Within PBE, Al3GaSb2As2 in Fmm2, no. 42 is found to have a unit cell volume of 857.6 Å³ and a number of formula units Z of 4. BeMgGe2N4 in Ama2, no. 40 was studied in HSE06, where its unit cell volume (Z = 4) equals 334.2 Å³ and its volume per atom equals 10.44 Å³. WC-type TaAs was studied in rev-vdW-DF2, where its unit-cell volume equals 34.86 Å³ and its number of atoms in the cell equals 2. Ni3Fe in R-3m, no. 166 was studied in EAM (force field), where its volume of the unit cell (hexagonal axes, Z = 3) equals 132.6 Å³.